DFT results

DFT-PBEsol predicts that γ-SnCsBr₃ has a conventional cell volume of 715.3 Å³ and a number of formula units Z of 4.
DFT-HSE06 predicts that hafnium titanium oxide (HfTi₂O₆) (C2/c, no. 15) has a unit cell volume (36 atoms) of 441.4 Å³.
DFT-r2SCAN predicts that HgPb₂O₂Cl₂ (C2/m, no. 12) has a conventional cell volume (Z = 2) of 311.9 Å³.
vdW-DF gives TiIr₂ intermetallic (Cmmm, no. 65) a volume of the unit cell of 182.8 Å³ and a number of formula units Z of 4.
PET-OMat-S (machine-learned potential) predicts that HfCr3Al2C2 (P3m1) has a conventional cell volume of 100.2 Å³ and a number of atoms in the cell of 8.
DFT-PBEsol gives FeCuP2O6 (R3) a cell volume V (hexagonal axes) of 422.6 Å³ and a number of atoms in the cell of 30.
revTPSS gives Ca₂SbI (R-3m, no. 166) a volume of the unit cell (hexagonal axes, 12 atoms) of 415.0 Å³.
DFT-PBEsol gives HfNF (F-43m, no. 216) a unit-cell volume (12 atoms) of 134.7 Å³ and a volume per atom of 11.23 Å³.
PET-OMat-S (machine-learned potential) predicts that cobalt hafnium silicide (Co₂HfSi₂) (I4/mmm, no. 139) has a unit cell volume (Z = 2) of 133.6 Å³.
DFT-PBEsol gives Ca₃PBi (Pmm2, no. 25) a unit cell volume of 167.5 Å³ and a number of atoms in the cell of 5.
DFT-r2SCAN predicts that Ba₄In₃GaBi₄ intermetallic (P3m1, no. 156) has a unit-cell volume of 443.8 Å³, a number of atoms in the cell of 12 and a volume per atom of 36.98 Å³.
DFT (LDA) predicts that RePt2 (P-3m1) has a cell volume V of 43.59 Å³ and a number of formula units Z of 1.
DFT-HSE06 predicts that Cr2CoGe (P4/mmm) has a unit cell volume of 45.56 Å³, a number of formula units Z of 1 and a volume per atom of 11.39 Å³.
DFT (LDA) predicts that Hf2TaNbGe2 (Immm) has a conventional cell volume of 209.0 Å³, a number of atoms in the cell of 12 and a volume per atom of 17.42 Å³.
EAM (force field) gives Ag₇Pd₂ intermetallic (I4/mmm, no. 139) a unit cell volume (18 atoms) of 296.8 Å³.
PET-OMat-S (machine-learned potential) predicts that ZrSiO₄ (I-4m2, no. 119) has a volume of the conventional unit cell of 140.3 Å³ and a number of atoms in the cell of 12.
DFT-PBEsol predicts that titanium iridium nickel silicide (Ti₃Ir₂NiSi₃) (P-62m, no. 189) has a unit cell volume (9 atoms) of 122.8 Å³ and a volume per atom of 13.64 Å³.
DFT-r2SCAN gives Hf3TiS4 (Fmm2) a unit cell volume of 529.9 Å³ and a number of formula units Z of 4.
DFT-r2SCAN predicts that silver uranium fluoride (Ag₂UF₆) (P-62m, no. 189) has a volume of the conventional unit cell (9 atoms) of 124.4 Å³ and a volume per atom of 13.82 Å³.
DFT-r2SCAN gives 211 MAX phase AlTa₂C a cell volume V of 114.1 Å³ and a number of atoms in the cell of 8.
r2SCAN+rVV10 predicts that Pd₄NiAuIn₆ intermetallic (I4/mmm, no. 139) has a unit cell volume (24 atoms) of 413.8 Å³.
DFT-r2SCAN predicts that niobium tantalum nitride (NbTaN₂) (P-3m1, no. 164) has a unit cell volume (4 atoms) of 43.21 Å³ and a volume per atom of 10.80 Å³.
DFT-r2SCAN gives B1 AlN a unit cell volume (8 atoms) of 65.63 Å³.
HSE12s predicts that BaMgAg₂ intermetallic (R-3m, no. 166) has a volume of the unit cell (hexagonal axes) of 355.7 Å³ and a number of formula units Z of 3.
AM05 gives InBi (P-6m2) a unit-cell volume of 57.23 Å³ and a number of atoms in the cell of 2.
TM predicts that Nb₄N₂PAs (P-6m2, no. 187) has a cell volume V (8 atoms) of 109.0 Å³.
DFT-PBEsol predicts that WRuAl intermetallic (P3₁12, no. 151) has a unit-cell volume (9 atoms) of 129.7 Å³ and a volume per atom of 14.41 Å³.
r2SCAN+rVV10 predicts that ZnBiO₂Cl (P4mm, no. 99) has a unit cell volume of 88.20 Å³ and a number of atoms in the cell of 5.
DFT-r2SCAN predicts that ZrAg₂Zn₉ intermetallic (R-3m, no. 166) has a conventional cell volume (hexagonal axes) of 548.3 Å³ and a number of atoms in the cell of 36.
DFT-HSE06 predicts that calcium aluminum phosphide (CaAl₂P₂) (P6₃/mmc, no. 194) has a unit cell volume of 212.8 Å³ and a number of formula units Z of 2.
SevenNet-l3i5 (machine-learned potential) gives α-GaAgO₂ a unit cell volume (hexagonal axes) of 150.6 Å³ and a number of atoms in the cell of 12.
revTPSS predicts that MgZn2-type Fe₂Sc has a cell volume V (Z = 4) of 162.1 Å³.